Calculated properties

At the DFT-PBEsol level, Mg3ZnS2Te2 (C2) shows a cell volume of 420.8 Å³ and a number of atoms in the cell of 16.
At the r2SCAN+D3(BJ)-ATM level, BaCaO6Sn2 (I-42m) shows a cell volume (20 atoms) of 265.0 Å³.
According to r2SCAN+rVV10, Br4Cs2Mg (P2_1/m) has a cell volume of 535.2 Å³ and a number of atoms in the cell of 14.
According to DFT (r2SCAN), Al4Cu2MoNb (C2) has a cell volume (48 atoms) of 699.7 Å³.
According to DFT (r2SCAN), Al2AsGaIn3N3P2 (P1) has a cell volume (Z = 1) of 213.6 Å³.
According to DFT-PBEsol, Mg2CdPbF8 (I4/mmm) has a cell volume of 300.7 Å³ and a number of formula units Z of 2.
At the DFT (r2SCAN) level, MgZn2S3 (Cc) shows a cell volume of 493.9 Å³, a number of atoms in the cell of 24 and a volume per atom of 20.58 Å³.
According to DFT-PBEsol, Nb6FeBi2 (P-62m) has a cell volume of 166.4 Å³ and a number of atoms in the cell of 9.
At the GFN1-xTB (tight binding) level, AsIn3P2 (Imm2) shows a cell volume of 324.2 Å³ and a number of atoms in the cell of 12.
According to HISS, Co7Ni2 (P-31m) has a cell volume of 106.4 Å³ and a number of atoms in the cell of 9.
According to SevenNet-l3i5 (machine-learned potential), Co7CuNi2 (P3m1) has a cell volume (10 atoms) of 109.1 Å³ and a volume per atom of 10.91 Å³.
According to PET-OMat-S (machine-learned potential), B2 MnNi (Pm-3m) has a cell volume of 24.71 Å³ and a number of formula units Z of 1.
According to MACE-MPA-0 (machine-learned potential), Au2GeO4Pb (I222) has a cell volume of 277.8 Å³, a number of atoms in the cell of 16 and a volume per atom of 17.36 Å³.
At the r2SCAN+rVV10 level, BiGeScTe4 (R3m) shows a cell volume (hexagonal axes) of 644.2 Å³, a number of formula units Z of 3 and a volume per atom of 30.67 Å³.
At the r2SCAN+U level, InMgMnO4 (P4_122) shows a cell volume of 324.0 Å³ and a number of formula units Z of 4.
According to DFT-PBEsol, Co4NiPt3Ti4W4 (Immm) has a cell volume (32 atoms) of 432.2 Å³ and a volume per atom of 13.51 Å³.